DFT results

[PBE0] low quartz (silicon dioxide), Cu interstitial defect adjacent to a C-on-Si substitution (Cu_i–C_Si) (remark: C_Si–Cu_i(-3) can rearrange into a lower defect; the host may rearrange around C_Si–Cu_i(-3); some electrons of C_Si–Cu_i(-3) may be the host's own; C_Si–Cu_i(-3) may not be converged; C_Si–Cu_i can rearrange into a lower defect; some electrons of C_Si(-2) may be the host's own; the host may rearrange around C_Si(-2); the host may rearrange around Cu_i(-1)): E_b (> 0 is attractive) for C_Si⁻² + Cu_i⁻¹ → (C_Si-Cu_i)⁻³ = 1.81 eV
[HSE06 hybrid DFT] hexagonal lanthana, Si-on-La substitution adjacent to a Si-on-La substitution (Si_La–Si_La): E_b (> 0 is attractive) for Si_La⁺¹ + Si_La⁺¹ + h⁺ → (Si_La-Si_La)⁺³ = 0.29 eV, E_b (> 0 is attractive) for Si_La⁺¹ + Si_La⁺¹ → (Si_La-Si_La)⁺² = -0.10 eV, E_b (> 0 is attractive) for Si_La⁻¹ + Si_La⁺¹ → (Si_La-Si_La)⁰ = 0.67 eV
[PBE0] monoclinic zirconium dioxide, Ga-on-Zr substitution adjacent to an Al-on-Zr substitution (Ga_Zr–Al_Zr) (remark: the host may rearrange around Al_Zr–Ga_Zr(+2); the host may rearrange around Al_Zr(+1); the host may rearrange around Ga_Zr(+1)): E_b (> 0 is attractive) for Al_Zr⁺¹ + Ga_Zr⁺¹ → (Al_Zr-Ga_Zr)⁺² = 1.64 eV
[HSE06 hybrid DFT] diamond-cubic Ge (Fd-3m), Bi on Ge's site next to interstitial O (remark: the host may rearrange around Bi_Ge–O_i(-1)): E_b (> 0 is attractive) for Bi_Ge⁺¹ + O_i⁰ + 2 e⁻ → (Bi_Ge-O_i)⁻¹ = 0.00 eV
[HSE06 hybrid DFT] HfZrO4 (Pc), F on O's site next to Mg on Hf's site, an ordered alloy (remark: the host may rearrange around F_O–Mg_Hf(+1); the host may rearrange around Mg_Hf(+1); a lower state of Mg_Hf(+1) may be missing): E_b (> 0 is attractive) for Fermi level at the host's own trapped hole's level = 0.84 eV
[PBE0] monoclinic HfO2 (P21/c), Lu on Hf's site next to Ti on Hf's site: E_b (> 0 is attractive) for Lu_Hf⁺¹ + Ti_Hf⁺¹ → (Lu_Hf-Ti_Hf)⁺² = 0.09 eV, E_b (> 0 is attractive) for Lu_Hf⁰ + Ti_Hf⁺¹ → (Lu_Hf-Ti_Hf)⁺¹ = 0.17 eV, E_b (> 0 is attractive) for Lu_Hf⁰ + Ti_Hf⁰ → (Lu_Hf-Ti_Hf)⁰ = 0.17 eV, E_b (> 0 is attractive) for Lu_Hf⁻¹ + Ti_Hf⁰ → (Lu_Hf-Ti_Hf)⁻¹ = 0.16 eV, E_b (> 0 is attractive) for Lu_Hf⁻¹ + Ti_Hf⁻¹ → (Lu_Hf-Ti_Hf)⁻² = -0.16 eV, E_b (> 0 is attractive) for Lu_Hf⁻¹ + Ti_Hf⁻² → (Lu_Hf-Ti_Hf)⁻³ = -0.38 eV
[r2SCAN meta-GGA] diamond cubic silicon, substitutional Au atom adjacent to a substitutional Al atom (Au_Si–Al_Si): E_b (> 0 is attractive) for Al_Si⁻¹ + Au_Si⁺¹ → (Al_Si-Au_Si)⁰ = 1.03 eV, E_b (> 0 is attractive) for Al_Si⁻¹ + Au_Si⁰ → (Al_Si-Au_Si)⁻¹ = 0.69 eV, E_b (> 0 is attractive) for Al_Si⁻¹ + Au_Si⁻¹ → (Al_Si-Au_Si)⁻² = 0.40 eV
[r2SCAN meta-GGA] 4H-silicon carbide (No. 186), N interstitial defect adjacent to a H interstitial defect (N_i–H_i) (remark: N_i can rearrange into a lower defect): E_b (> 0 is attractive) for H_i⁺¹ + N_i⁰ → (H_i-N_i)⁺¹ = 2.07 eV, E_b (> 0 is attractive) for H_i⁺¹ + N_i⁻¹ → (H_i-N_i)⁰ = 3.47 eV
[PBE0] w-aluminum nitride, Mg-on-Al substitution adjacent to a Ca-on-Al substitution (Mg_Al–Ca_Al): E_b (> 0 is attractive) for Ca_Al⁺¹ + Mg_Al⁰ → (Ca_Al-Mg_Al)⁺¹ = 0.44 eV, E_b (> 0 is attractive) for Ca_Al⁰ + Mg_Al⁰ → (Ca_Al-Mg_Al)⁰ = 0.54 eV, E_b (> 0 is attractive) for Ca_Al⁰ + Mg_Al⁻¹ → (Ca_Al-Mg_Al)⁻¹ = 0.30 eV, E_b (> 0 is attractive) for Ca_Al⁻¹ + Mg_Al⁻¹ → (Ca_Al-Mg_Al)⁻² = -0.60 eV
[HSE06 hybrid DFT] β-silicon nitride, P-on-Si substitution adjacent to a B-on-Si substitution (P_Si–B_Si): E_b (> 0 is attractive) for B_Si⁰ + P_Si⁺¹ → (B_Si-P_Si)⁺¹ = 0.21 eV, E_b (> 0 is attractive) for B_Si⁻¹ + P_Si⁺¹ → (B_Si-P_Si)⁰ = 0.71 eV, E_b (> 0 is attractive) for B_Si⁻¹ + P_Si⁻¹ → (B_Si-P_Si)⁻² = -0.11 eV
[HSE06 hybrid DFT] wurtzite GaN (P63mc), Mg on Ga's site next to Si on Ga's site: E_b (> 0 is attractive) for Mg_Ga⁻¹ + Si_Ga⁺¹ → (Mg_Ga-Si_Ga)⁰ = 0.57 eV
[HSE06 hybrid DFT] InGaZnO4 (P2/m), N on O's site next to a vacancy of Ga, an ordered alloy (remark: v_Ga can rearrange into a lower defect): E_b (> 0 is attractive) for N_O⁰ + v_Ga⁻³ → (N_O-v_Ga)⁻³ = -0.21 eV
[HSE06 hybrid DFT] B1 magnesia, H interstitial defect adjacent to a Li-on-Mg substitution (H_i–Li_Mg): E_b (> 0 is attractive) for p-type limit, E_F = E_v = 0.83 eV, E_b (> 0 is attractive) for E_F = E_v + E_g/2 = 1.23 eV, E_b (> 0 is attractive) for n-type limit, E_F = E_c = -0.31 eV, E_b (> 0 is attractive) for neutral defects = 6.37 eV
[HSE06 hybrid DFT] bixbyite In2O3 (Ia-3), Mg on In's site next to N on O's site (remark: the host may rearrange around Mg_In–N_O(+4); the host may rearrange around Mg_In(+1); N_O(+5) may not be converged): E_b (> 0 is attractive) for Fermi level at the host's own trapped hole's level = 2.10 eV
[r2SCAN meta-GGA] cubic Y2O3 (Ia-3), Si on Y's site next to interstitial H: E_b (> 0 is attractive) for Si_Y⁺¹ + H_i⁺¹ → (Si_Y-H_i)⁺² = 0.38 eV, E_b (> 0 is attractive) for Si_Y⁺¹ + H_i⁻¹ → (Si_Y-H_i)⁰ = 0.18 eV
[r2SCAN meta-GGA] theta-aluminum oxide, H interstitial defect adjacent to a F-on-O substitution (H_i–F_O): E_b (> 0 is attractive) for F_O⁺¹ + H_i⁺¹ → (F_O-H_i)⁺² = -0.48 eV, E_b (> 0 is attractive) for F_O⁺¹ + H_i⁻¹ → (F_O-H_i)⁰ = 0.96 eV, E_b (> 0 is attractive) for F_O⁻¹ + H_i⁻¹ → (F_O-H_i)⁻² = 0.05 eV
[HSE06 hybrid DFT] beta-Ga2O3 (C2/m), Ge on Ga's site next to interstitial H: E_b (> 0 is attractive) for Ge_Ga⁺¹ + H_i⁺¹ → (Ge_Ga-H_i)⁺² = -0.36 eV, E_b (> 0 is attractive) for Ge_Ga⁺¹ + H_i⁺¹ + 2 e⁻ → (Ge_Ga-H_i)⁰ = 0.49 eV
[HSE06 hybrid DFT] CaF2 (Fm-3m), O on F's site next to a vacancy of Ca (remark: the host may rearrange around O_F–v_Ca(-1); O_F–v_Ca can rearrange into a lower defect; the host may rearrange around O_F(+1)): E_b (> 0 is attractive) for O_F⁺¹ + v_Ca⁻² → (O_F-v_Ca)⁻¹ = 1.80 eV
[HSE06 hybrid DFT] zinc blende SiGe, missing Si atom adjacent to a B-on-Si substitution (v_Si–B_Si), alloy with ordered site occupancy (remark: B_Si–v_Si(+1) can rearrange into a lower defect; B_Si–v_Si can rearrange into a lower defect; B_Si(-1) can rearrange into a lower defect): E_b (> 0 is attractive) for p-type limit, E_F = E_v = 0.60 eV
[HSE06 hybrid DFT] CuAu-I ordered InGaAs2 (No. 115), H interstitial defect adjacent to a Si-on-Ga substitution (H_i–Si_Ga), alloy with ordered site occupancy (remark: Si_Ga–H_i(+2) can rearrange into a lower defect): E_b (> 0 is attractive) for Si_Ga⁺¹ + H_i⁺¹ → (Si_Ga-H_i)⁺² = -0.20 eV
[HSE06 hybrid DFT] ZB gallium(III) arsenide, S-on-As substitution adjacent to a N-on-As substitution (S_As–N_As) (remark: the host may rearrange around N_As–S_As(-1)): E_b (> 0 is attractive) for N_As⁰ + S_As⁺¹ + 2 e⁻ → (N_As-S_As)⁻¹ = 0.10 eV
[HSE06 hybrid DFT] diamond (carbon), native C interstitial adjacent to a substitutional Sn atom (C_i–Sn_C) (remark: Sn_C–C_i(0) may not be converged): E_b (> 0 is attractive) for Sn_C⁰ + C_i⁰ → (Sn_C-C_i)⁰ = 2.09 eV
[PBE0] ZrSiO4 (I41/amd), Al on Si's site next to Y on Zr's site (remark: the host may rearrange around Al_Si–Y_Zr(+1)): E_b (> 0 is attractive) for Al_Si⁺¹ + Y_Zr⁰ → (Al_Si-Y_Zr)⁺¹ = 0.16 eV
[PBE0] BN (F-43m), Be on B's site next to C on B's site: E_b (> 0 is attractive) for Be_B⁻¹ + C_B⁺¹ → (Be_B-C_B)⁰ = 0.82 eV, E_b (> 0 is attractive) for Be_B⁻¹ + C_B⁻¹ → (Be_B-C_B)⁻² = -0.20 eV